First-principles data

Formula, Space group, Functional, Result
CsAgUTe3, Cmcm, r2SCAN+rVV10, second-order elastic constant C44 12.6 GPa; second-order elastic constant C55 16.0 GPa; second-order elastic constant C66 15.7 GPa
Nb5 Si4, "P4_12_12, No. 92", DFT-r2SCAN, second-order elastic constant C11 314 GPa; second-order elastic constant C12 149 GPa; second-order elastic constant C13 123 GPa; second-order elastic constant C33 334 GPa; second-order elastic constant C44 93.4 GPa; second-order elastic constant C66 124 GPa
Rh3Pt, Pm-3m, DFT-r2SCAN, second-order elastic constant C11 426 GPa; second-order elastic constant C12 208 GPa; second-order elastic constant C44 170 GPa
Ag1 O5 Se2, "C2/c, No. 15", r2SCAN+rVV10, second-order elastic constant C46 -0.9 GPa